{"formula": "Ca5In", "sg": "C2/m", "xc": "PBEsol", "remark": "without LO-TO splitting", "ω_max(Γ) [cm-1]": 169}